{"compound": "orthorhombic CoHf3Ge2", "space_group": "Pnma", "system": "(001)-oriented surface, film 10.3 angstroms in thickness", "method": "GGA-PBEsol", "computed E_gap [eV]": 0.0}
{"compound": "tetragonal Al2CuLiSe4", "space_group": "I-4", "method": "r2SCAN+D4", "computed E_gap [eV]": 2.2}